- lithium orthoantimonate (Li3SbO4) (P2/c): r2SCAN meta-GGA C44 70.0 GPa, C55 56.3 GPa, C66 68.4 GPa, C15 25.1 GPa, C25 -25.4 GPa, C35 -12.0 GPa